First-principles data

When AlVO4-type aluminum phosphate is calculated with DFT (r2SCAN), the unit-cell volume (Z = 6) is 367.6 Å³ and the volume per atom is 10.21 Å³.
We ran r2SCAN-L on trigonal Mo3RuN4 in P-3m1, trigonal and found that its unit cell volume (Z = 1) is 80.73 Å³ and its volume per atom is 10.09 Å³.
When Pt2Cu in I4/mmm is calculated with EAM (force field), the unit cell volume is 81.45 Å³ and the number of formula units Z is 2.
We ran DFT-PBE on rhombohedral Sc2Fe4Co7 in R-3m, rhombohedral and found that its unit-cell volume (hexagonal axes, 39 atoms) is 491.0 Å³.
We ran HISS on tetragonal TiCuAl2 in P4/mmm, tetragonal and found that its cell volume is 57.84 Å³, its number of formula units Z is 1 and its volume per atom is 14.46 Å³.
When trigonal Na3S2O in P3, trigonal is calculated with DFT (r2SCAN), the unit cell volume is 229.4 Å³, the number of atoms in the cell is 12 and the volume per atom is 19.12 Å³.
When orthorhombic indium(I) iodide in Cmcm, orthorhombic is calculated with DFT (r2SCAN), the unit cell volume is 302.9 Å³ and the number of atoms in the cell is 8.
When monoclinic CaTiF5 in C2/c, monoclinic is calculated with DFT-PBEsol, the volume of the conventional unit cell is 413.4 Å³, the number of atoms in the cell is 28 and the volume per atom is 14.77 Å³.
We ran DFT (r2SCAN) on tetragonal La2Rh4PdGe3 in P-4m2, tetragonal and found that its cell volume (10 atoms) is 186.5 Å³ and its volume per atom is 18.65 Å³.
When monoclinic HfTi3O8 in C2/m, monoclinic is calculated with CHGNet 0.3.0+D3(BJ) (machine-learned potential), the unit cell volume is 263.7 Å³ and the number of atoms in the cell is 24.
We ran DFT-PBEsol on tetragonal TaRu2In in P4/mmm, tetragonal and found that its cell volume (4 atoms) is 63.38 Å³.
We ran DFT (r2SCAN) on orthorhombic Nb4PtZn2 in Cmmm, orthorhombic and found that its cell volume (14 atoms) is 227.8 Å³ and its volume per atom is 16.27 Å³.
We ran DFT (r2SCAN) on monoclinic CaZn3F8 in Cm, monoclinic and found that its conventional cell volume (Z = 2) is 313.9 Å³ and its volume per atom is 13.08 Å³.
We ran DFT-PBEsol on hexagonal Ta2IrAl3 in P63/mmc, hexagonal and found that its volume of the unit cell is 181.4 Å³, its number of atoms in the cell is 12 and its volume per atom is 15.12 Å³.
We ran hybrid DFT (HSE06) on monoclinic Ga2NbO5 in Cc, monoclinic and found that its volume of the conventional unit cell is 753.9 Å³, its number of formula units Z is 8 and its volume per atom is 11.78 Å³.
When rhombohedral CuGaC4PN3 in R3m, rhombohedral is calculated with DFT-PBEsol, the cell volume (hexagonal axes, 30 atoms) is 644.2 Å³.
When monoclinic potassium pentaselenide in C2/m, monoclinic is calculated with WC, the unit cell volume (14 atoms) is 398.2 Å³ and the volume per atom is 28.44 Å³.
When triclinic Cu2FeSbO6 in P1, triclinic is calculated with r2SCAN+U, the conventional cell volume is 106.1 Å³, the number of formula units Z is 1 and the volume per atom is 10.61 Å³.
We ran DFT-PBE on hexagonal RuCo5Cu in P-6m2, hexagonal and found that its conventional cell volume is 161.4 Å³ and its number of atoms in the cell is 14.
We ran DFT-PBEsol on monoclinic Na2HgGeSSe3 in Cm, monoclinic and found that its unit cell volume is 403.0 Å³, its number of atoms in the cell is 16 and its volume per atom is 25.19 Å³.
We ran r2SCAN+rVV10 on CaMnCl4 in P2/m and found that its unit cell volume is 149.5 Å³, its number of formula units Z is 1 and its volume per atom is 24.91 Å³.
When rhombohedral bismuth monotelluride in R-3m, rhombohedral is calculated with r2SCAN+D4, the unit-cell volume (hexagonal axes, Z = 3) is 196.2 Å³.
When tetragonal LiCu2VS4 in P-42m, tetragonal is calculated with PET-OMAD-S (machine-learned potential), the conventional cell volume is 165.9 Å³ and the number of atoms in the cell is 8.
When 1T-platinum diselenide is calculated with r2SCAN+D3(BJ), the unit-cell volume is 62.98 Å³ and the number of formula units Z is 1.